Task: estimate the r2SCAN result for Rh$_7$Zn$_5$B$_3$ (space group Pmma).
Answer: Rh 4d electron count per atom (filled states) 8.5, rhodium 4d band centre (filled states only, Fermi level at zero) -2.88 eV, Zn 3d electron count per atom (filled states) 10, zinc 3d band centre (filled states only, Fermi level at zero) -7.24 eV, B 2p electron count per atom (filled states) 2.4 and boron 2p band centre (filled states only, Fermi level at zero) -4.77 eV

Task: estimate the r2SCAN result for Sr$_2$Ti$_2$As$_2$OF$_2$ (space group I4/mmm).
Answer: root-mean-square displacement of Sr along one axis at 298 K 0.090 angstrom, root-mean-square displacement of Ti along one axis at 298 K 0.082 angstrom, root-mean-square displacement of As along one axis at 298 K 0.081 angstrom, root-mean-square displacement of O along one axis at 298 K 0.094 angstrom and root-mean-square displacement of F along one axis at 298 K 0.098 angstrom

Task: estimate the HSE06 + spin-orbit coupling result for Sr$_5$Sn$_2$P$_6$ (space group Pbam).
Answer: intrinsic thermopower at 600 K with a scattering rate proportional to the density of states -808 μV K⁻¹ and intrinsic thermopower at 900 K with a scattering rate proportional to the density of states -539 μV K⁻¹

Task: estimate the r2SCAN result for SrPb$_3$S$_4$ (space group R$\bar{3}$m) (-1% axial strain in the [1$\bar{1}$00] direction).
Answer: lowest q = 0 optical phonon frequency ν$_{opt}$ (minus sign if imaginary) 33.02 cm-1

Task: estimate the r2SCAN+rVV10 result for Cs$_2$KBi$_2$Br$_9$ (space group P$\bar{3}$m1).
Answer: splitting of the top two valence bands 0.49 eV

Task: estimate the r2SCAN+U result for ferrous titanate (space group P$\bar{1}$).
Answer: elastic shear modulus 67 GPa and elastic modulus 178 GPa

Q: What does r2SCAN give for Ni$_3$PdSi$_8$ (space group Pm$\bar{3}$m)?
A: The volume per atom is 13.8 Å^3/atom.

Q: What does r2SCAN+U give for HgNiF$_2$ (space group Fdd2)?
A: The spacing between the uppermost valence band and the next one of like spin is 2.83 eV.

Task: estimate the r2SCAN+rVV10 result for tetragonal SrCa2YbSb2O (space group I4mm).
Answer: density of states at the Fermi level 0.10 per eV per atom

Q: What does PBEsol give for SrNiAgGa (space group R3m) (at the lattice parameters of SrNiCuGa)?
A: The lowest q = 0 optical phonon frequency ν$_{opt}$ (minus sign if imaginary) is 95.99 cm-1.

Q: What does r2SCAN+rVV10 give for Pb2As2S5 (space group P21)?
A: The E$_f$ is -0.41 eV/atom.

Task: estimate the r2SCAN result for L21 GdAg$_2$In.
Answer: imaginary part of the interband dielectric function at 0.5 eV 26, imaginary part of the interband dielectric function at 0.75 eV 27, imaginary part of the interband dielectric function at 1 eV 27, imaginary part of the interband dielectric function at 1.25 eV 23, imaginary part of the interband dielectric function at 1.5 eV 28 and imaginary part of the interband dielectric function at 2 eV 10

Task: estimate the HSE06 + spin-orbit coupling result for the AlAs/GaPSb (Sb fraction 0.25) interface on a (001) GaAs substrate.
Answer: valence band lineup (AlAs measured from GaP$_{0.75}$Sb$_{0.25}$) -0.661 eV, calculated E$_g$(AlAs) 1.971 eV and calculated E$_g$(GaP$_{0.75}$Sb$_{0.25}$) 1.469 eV

Task: estimate the HSE06 result for the (100) surface of SrTe3O8 (space group P42/m) (ending in half a plane of O over O and 2 O, from the bulk band edges).
Answer: VBM depth below vacuum 8.14 eV

Q: What does r2SCAN give for Sc$_3$AsS$_2$ (space group Immm)?
A: The unscreened plasma frequency is 5.3 eV, the square root of the mean-square Fermi velocity is 0.67 ×10⁶ m/s, the N_↑(E$_F$) + N_↓(E$_F$) is 0.45 per eV per atom, the λ$_e$-ph is 0.42, the electron-phonon coupling parameter for transport is 0.57 and the phonon energy at which the cumulative transport electron-phonon coupling reaches half its total is 20 meV.

Q: What does r2SCAN give for CaIrP (space group P2$_1$3)?
A: The CIE 1976 lightness is 77, the CIE a* is -6, the b* coordinate in CIELAB colour space is 0.00 and the metric chroma C*$_{ab}$ is 6.